FeSi3 (space group No. 11)
functional: DFT-r2SCAN
N(EF): 0.13 per eV per atom

Hf2NiGeSi (space group No. 12)
functional: DFT-r2SCAN
N(EF): 0.55 per eV per atom

DyMgPd (space group No. 189)
functional: DFT-r2SCAN
N(EF): 0.80 per eV per atom

Sr2Ag7Al12 (space group P-6)
functional: DFT-r2SCAN
N(EF): 0.34 per eV per atom

BaSrAuGa (space group No. 38)
functional: DFT-r2SCAN
N(EF): 0.78 per eV per atom

LiLa2Pt4Si3 (space group P-4m2)
functional: DFT-r2SCAN
N(EF): 0.43 per eV per atom

ScPd4Ag3 (space group No. 139)
functional: DFT-r2SCAN
N(EF): 0.36 per eV per atom

ZrIn2Al (space group No. 119)
functional: DFT-r2SCAN
N(EF): 0.33 per eV per atom

LaPtSnH2 (space group No. 194)
functional: DFT-r2SCAN
N(EF): 0.24 per eV per atom

Y3Rh2Ge4 (space group No. 12)
functional: DFT-r2SCAN
N(EF): 0.51 per eV per atom

Ti2Ni3In2 (space group No. 166)
functional: DFT-r2SCAN
N(EF): 0.42 per eV per atom

TaVB4 (space group No. 71)
functional: DFT-r2SCAN
N(EF): 0.25 per eV per atom

ScCo4Al (space group No. 216)
functional: DFT-r2SCAN
N(EF): 1.08 per eV per atom

LaCu3 (space group No. 62)
functional: DFT-r2SCAN
N(EF): 0.45 per eV per atom

Ni3Pd2Pt6 (space group No. 2)
functional: DFT-r2SCAN
N(EF): 0.88 per eV per atom

Sc2Pt3In (space group P-3m1)
functional: DFT-r2SCAN
N(EF): 0.46 per eV per atom